formula & space group & method & r²SCAN bandgap E$_g$ with SOC [eV] \\
\hline
Ca$_2$PbSnTeSe$_3$ & Pmmm, orthorhombic & r2SCAN with spin-orbit coupling & 0.00 \\